DFT results

Compound; Symmetry; Method; Remark; Maximum zone-center phonon frequency (no LO-TO splitting) [1/cm]
BeHg4Te5; Cm; PBEsol; without LO-TO splitting; 437
BaRa2Ga3Si3H3; R3, rhombohedral; PET-MAD-S 1.6 (machine-learned potential); without LO-TO splitting; 1157